Mg-La compound Mg3La in P6_3/mmc by DFT-PBEsol -> cell volume V 213.1 Å³, number of atoms in the cell 8
Sc3Au3SnGe2 in P3m1 by SCAN -> cell volume V 184.6 Å³, number of formula units Z 1, volume per atom 20.51 Å³
nickel(II) metavanadate (NiV2O6) in P4_2/mnm by r²SCAN+U+rVV10 -> volume of the conventional unit cell 174.6 Å³, number of formula units Z 2, volume per atom 9.700 Å³
Th4C3N in R-3m by DFT (r2SCAN) -> cell volume V (hexagonal axes, 24 atoms) 455.8 Å³
potassium trichloride (KCl3) in R-3m by hybrid DFT (HSE06) -> volume of the unit cell (hexagonal axes, Z = 3) 479.0 Å³
USnS (uranium tin sulfide) in P4/nmm by MACE-MPA-0 (machine-learned potential) -> unit cell volume 136.5 Å³, number of formula units Z 2
Au-Cu-Ga compound Au4CuGa in Cmmm by DFT-PBEsol -> volume of the unit cell 189.0 Å³, number of atoms in the cell 12
Sc4GaPS2 in P2/m by PET-OMat-S (machine-learned potential) -> volume of the conventional unit cell (Z = 1) 150.9 Å³
Li4InO2 (lithium indium oxide) in P-3m1 by DFT (r2SCAN) -> conventional cell volume (42 atoms) 451.5 Å³
Hf2Nb2O9 (hafnium niobium oxide) in Ima2 by r²SCAN+rVV10 -> unit-cell volume (52 atoms) 535.1 Å³
indium orthophosphate (InPO4) in P3_121 by DFT-PBEsol -> volume of the conventional unit cell 252.7 Å³, number of atoms in the cell 18
HfVAl2Sb2 (hafnium vanadium aluminum antimonide) in F222 by MACE-MPA-0 (machine-learned potential) -> unit-cell volume (24 atoms) 461.4 Å³